{"compound": "rock-salt germanium selenide", "method": "DFT-LDA", "unit cell volume (8 atoms) [Å³]": 168.1, "volume per atom [Å³]": 21.02}
{"compound": "Ge2 Pd1 Pt1", "space_group": "Pmn2_1", "method": "HSE06 hybrid DFT", "unit cell volume [Å³]": 129.1, "number of formula units Z": 2}
{"compound": "rucklidgeite (PbBi2Te4)", "method": "rVV10", "unit cell volume (hexagonal axes, Z = 3) [Å³]": 755.2}
{"compound": "ThFe2B2", "space_group": "Fddd", "method": "r2SCAN meta-GGA", "unit cell volume [Å³]": 507.6, "number of formula units Z": 8, "volume per atom [Å³]": 12.69}
{"compound": "Ba1 O6 Ti1 U1", "space_group": "P4/nmm", "method": "r2SCAN+U", "unit cell volume [Å³]": 278.5, "number of formula units Z": 2}
{"compound": "HfTiAg", "space_group": "I4mm", "method": "DFT (PBEsol)", "unit cell volume (6 atoms) [Å³]": 109.2}
{"compound": "Sc1 Ti1 Y1", "space_group": "P6_3/mmc", "method": "r2SCAN meta-GGA", "unit cell volume [Å³]": 301.4, "number of atoms in the cell": 12}
{"compound": "alpha-gallium(III) oxide", "method": "DFT (PBEsol)", "unit cell volume (hexagonal axes) [Å³]": 292.1, "number of formula units Z": 6}
{"compound": "rock-salt indium nitride", "method": "DFT (PBEsol)", "unit cell volume (Z = 4) [Å³]": 99.94}
{"compound": "Ga1 La1 Pd2", "space_group": "R-3m", "method": "HSE06 hybrid DFT", "unit cell volume (hexagonal axes, 12 atoms) [Å³]": 249.3}
{"compound": "Cu3 Ga2 In3 P2 S6", "space_group": "Cm", "method": "r2SCAN+rVV10", "unit cell volume (64 atoms) [Å³]": 1327}
{"compound": "Bi1 O6 Pb2 Sc1", "space_group": "P4/mmm", "method": "DFT (PBE)", "unit cell volume [Å³]": 147.5, "number of atoms in the cell": 10}
{"compound": "S1 Se7 Sn3 Zr1", "space_group": "Cm", "method": "rVV10", "unit cell volume (Z = 2) [Å³]": 642.2, "volume per atom [Å³]": 26.76}
{"compound": "C2 Ta1 Ti1", "space_group": "P4mm", "method": "r2SCAN meta-GGA", "unit cell volume (12 atoms) [Å³]": 128.0}
{"compound": "Al2 Ga1 In1 O6", "space_group": "R3", "method": "DFT (PBEsol)", "unit cell volume (hexagonal axes, 30 atoms) [Å³]": 294.4}
{"compound": "Hg2 S1 Te1", "space_group": "P3m1", "method": "r2SCAN meta-GGA", "unit cell volume [Å³]": 123.1, "number of formula units Z": 1, "volume per atom [Å³]": 30.79}
{"compound": "Al3 C4 Ta2", "space_group": "P6_3/mmc", "method": "DFT (PBE)", "unit cell volume [Å³]": 203.2, "number of atoms in the cell": 18}
{"compound": "ZrGeSi2O8", "space_group": "C2", "method": "rigid-ion Morse (force field)", "unit cell volume [Å³]": 386.5, "number of atoms in the cell": 24, "volume per atom [Å³]": 16.10}
{"compound": "Bi2O3", "space_group": "Cm", "method": "optB86b-vdW", "unit cell volume (Z = 2) [Å³]": 182.4}
{"compound": "Mo1 Ta5", "space_group": "Cmmm", "method": "EAM (force field)", "unit cell volume [Å³]": 210.7, "number of atoms in the cell": 12}
{"compound": "Ru2Rh", "space_group": "P-6m2", "method": "HSE06 hybrid DFT", "unit cell volume [Å³]": 79.68, "number of formula units Z": 2}
{"compound": "Al1 B1 Ge3 O12 Si1 Tl2", "space_group": "I-4", "method": "r2SCAN meta-GGA", "unit cell volume (Z = 8) [Å³]": 2346, "volume per atom [Å³]": 14.66}
{"compound": "B1 K1 O4 Si1", "space_group": "P6_3", "method": "r2SCAN meta-GGA", "unit cell volume [Å³]": 163.1, "number of atoms in the cell": 14}
{"compound": "Lu1 Rb1 Se2", "space_group": "R-3m", "method": "MACE-MPA-0 (machine-learned potential)", "unit cell volume (hexagonal axes) [Å³]": 360.5, "number of formula units Z": 3, "volume per atom [Å³]": 30.04}
{"compound": "Ca4 Mg1 Sr3", "space_group": "P4/mmm", "method": "r2SCAN meta-GGA", "unit cell volume (Z = 1) [Å³]": 360.3}
{"compound": "C2 Hf1 Zr2", "space_group": "C2/m", "method": "vdW-DF3-opt1", "unit cell volume [Å³]": 151.7, "number of formula units Z": 2, "volume per atom [Å³]": 15.17}
{"compound": "lithium nitrate", "space_group": "R-3c", "method": "DFT (PBEsol)", "unit cell volume (hexagonal axes, 30 atoms) [Å³]": 285.1, "volume per atom [Å³]": 9.503}
{"compound": "lutetium monosilicide", "space_group": "Cmcm", "method": "DFT (PBEsol)", "unit cell volume [Å³]": 154.8, "number of atoms in the cell": 8}
{"compound": "Ti3AlB2", "space_group": "P63/mmc", "method": "optB88-vdW", "unit cell volume (12 atoms) [Å³]": 167.2}
{"compound": "V4Ga3", "space_group": "I4/mmm", "method": "r2SCAN meta-GGA", "unit cell volume (Z = 2) [Å³]": 202.6}
{"compound": "In1 Ni1 Y1", "space_group": "P-62m", "method": "r2SCAN meta-GGA", "unit cell volume (Z = 3) [Å³]": 180.2}
{"compound": "K2 S9 Si4", "space_group": "P1", "method": "r2SCAN meta-GGA", "unit cell volume (15 atoms) [Å³]": 353.1}